Compound, Space group, Method, Remark, Result
greenockite (CdS), -, DFT (PBEsol), -, unit cell volume 99.30 Å³; number of formula units Z 2
tetragonal CdSiSr, I-4m2, DFT (r2SCAN), -, unit cell volume (Z = 4) 319.9 Å³
SrSb4, P21/c, DFT (r2SCAN), -, cell volume 400.2 Å³; number of formula units Z 2; volume per atom 40.02 Å³
tetragonal Hf2MoPt, P4/mmm, PET-OMAD-S (machine-learned potential), -, volume of the unit cell 70.87 Å³; number of atoms in the cell 4; volume per atom 17.72 Å³
tetragonal C2CuNa, P4/mmm, PBEsol+D3, -, cell volume V 65.71 Å³; number of atoms in the cell 4; volume per atom 16.43 Å³
Sr2Ag2AsPO8, Amm2, WC, -, unit cell volume (28 atoms) 403.4 Å³; volume per atom 14.41 Å³
YCuBi2, P4/nmm, PET-MAD-S 1.6 (machine-learned potential), -, unit-cell volume (8 atoms) 197.3 Å³; volume per atom 24.67 Å³
cubic BiCs2CuF6, Fm-3m, PBEsol+D3(BJ), -, volume of the conventional unit cell (40 atoms) 703.7 Å³
tetragonal CuGaZr4, P4/mcc, DFT (r2SCAN), -, volume of the conventional unit cell (Z = 2) 237.8 Å³
tetragonal B2CrW, I4_1md, DFT (r2SCAN), -, cell volume 149.7 Å³; number of formula units Z 4
tetragonal Hf2RhZr, P4/mmm, DFT (PBEsol), -, cell volume V 76.53 Å³; number of formula units Z 1
cubic GdPt2, Fd-3m, DFT (r2SCAN), -, volume of the conventional unit cell (24 atoms) 452.4 Å³; volume per atom 18.85 Å³
trigonal AlCHfNb, P-3m1, PET-MAD-S 1.6 (machine-learned potential), -, unit-cell volume (8 atoms) 123.3 Å³
rhombohedral Co3La8, R-3, DFT (r2SCAN), -, conventional cell volume (hexagonal axes) 1010 Å³; number of atoms in the cell 33; volume per atom 30.62 Å³
rhombohedral Ca2P2TeZn2, R3m, r2SCAN+rVV10, -, cell volume V (hexagonal axes) 491.2 Å³; number of formula units Z 3
cubic BiCs3F6, Fm-3m, DFT (r2SCAN), -, conventional cell volume 1028 Å³; number of formula units Z 4
cubic Laves phase Ir2Nd, -, RPBE, -, unit cell volume (24 atoms) 463.0 Å³
Na2TaNbO6, R3, DFT (r2SCAN), -, unit-cell volume (hexagonal axes) 384.3 Å³; number of atoms in the cell 30
tetragonal CaGaSiZn2, I-4m2, r2SCAN+SOC, -, unit-cell volume (Z = 2) 182.3 Å³; volume per atom 18.23 Å³
tetragonal As2CaPd2, I4/mmm, MACE-MPA-0 (machine-learned potential), -, volume of the unit cell 193.9 Å³; number of atoms in the cell 10
tetragonal HfNb2O9Pb3, P4/mmm, DFT (PBE), -, cell volume V 207.8 Å³; number of formula units Z 1
cubic perovskite F3KMn, -, MACE-MPA-0 (machine-learned potential), -, volume of the conventional unit cell 78.21 Å³; number of formula units Z 1
cubic GeSi7, I-43m, r2SCAN+rVV10, -, volume of the unit cell (64 atoms) 1299 Å³; volume per atom 20.30 Å³
alpha-Co, P6_3/mmc, MACE-MPA-0 (machine-learned potential), -, volume of the conventional unit cell 21.73 Å³; number of atoms in the cell 2
monoclinic Hg2S2Se3TeZn4, Cm, DFT (PBEsol), -, cell volume V 581.2 Å³; number of formula units Z 2
Ti2WAl, P4/mmm, hybrid DFT (HSE06), -, cell volume V 63.93 Å³; number of atoms in the cell 4
trigonal BiGaGeS, P3m1, r2SCAN+D3(BJ), -, unit-cell volume (Z = 1) 106.2 Å³
trigonal MnRh3Sc2, P-3m1, DFT (r2SCAN), -, conventional cell volume (6 atoms) 94.34 Å³
trigonal BaCu2GeS4, P3_121, r2SCAN+rVV10, -, cell volume V (24 atoms) 511.2 Å³; volume per atom 21.30 Å³
trigonal Cs2N2Rh, P-3m1, DFT (r2SCAN), -, cell volume (Z = 1) 140.0 Å³
triclinic OSSb2Se, P1, hybrid DFT (HSE06), "doubtful: the cells may differ in a second way, such as a distortion that only some of them made, so their differences needn't come from the stated change", unit cell volume (10 atoms) 254.7 Å³
trigonal C3Ta2Zr, P-3m1, DFT (r2SCAN), -, unit cell volume 70.10 Å³; number of formula units Z 1